Calculated properties

Within DFT (r2SCAN), thallium carbonate [P63/mcm] is found to have a unit cell volume (Z = 2) of 199.8 Å³.

AuIn4 [I4/mmm] was studied in DFT (r2SCAN), where its unit cell volume (Z = 2) equals 240.1 Å³.

Ba2CaO2I2 [I4/mmm] was studied in r²SCAN+rVV10, where its unit cell volume equals 375.1 Å³, its number of formula units Z equals 2 and its volume per atom equals 26.79 Å³.

Cu5S4Se [R3m] was studied in DFT-PBE, where its unit cell volume (hexagonal axes) equals 550.3 Å³, its number of formula units Z equals 3 and its volume per atom equals 18.34 Å³.

Within DFT (r2SCAN), SrCdO2 [R-3m] is found to have a unit cell volume (hexagonal axes) of 178.2 Å³, a number of atoms in the cell of 12 and a volume per atom of 14.85 Å³.

KSn2AsBr2 [P-6m2] was studied in DFT-PBEsol, where its unit cell volume equals 179.3 Å³ and its number of formula units Z equals 1.

Ta3Ru8Sn5 [R-3m] was studied in DFT (r2SCAN), where its unit cell volume (hexagonal axes, 48 atoms) equals 780.5 Å³ and its volume per atom equals 16.26 Å³.

MnNi2Cu [Cmmm] was studied in MACE-MPA-0 (machine-learned potential) (remark: not the ground state), where its unit cell volume (8 atoms) equals 95.40 Å³.

Within SCAN+rVV10, LaBiO2Te [I4mm] is found to have a unit cell volume (Z = 2) of 210.3 Å³.

Within r²SCAN+rVV10, C16H19N2Sb [P-1] is found to have a unit cell volume (76 atoms) of 693.1 Å³.

Al3GaSb2As2 [Cmm2] was studied in PET-OMAD-S (machine-learned potential), where its unit cell volume (16 atoms) equals 413.3 Å³.

ordered Si0.5Ge0.5 [P3m1] was studied in PET-MAD-S 1.6 (machine-learned potential), where its unit cell volume equals 171.2 Å³ and its number of atoms in the cell equals 8.